Computed values

## monoclinic barium cerium molybdenum nitride BaCeMoN4 in No. 11
DFT (r2SCAN) results
energy above hull: 39 meV/atom
cohesive energy: 5.50 eV/atom
density: 5.57 g/cm³